{"formula": "KAgCl₂", "sg": "#123", "xc": "PET-OMAD-S (machine-learned potential)", "remark": "doubtful: the cell and its end members may not have kept one structure", "formation energy referenced to the Fm3̄m phases of AgCl and KCl [meV atom⁻¹]": 84.50}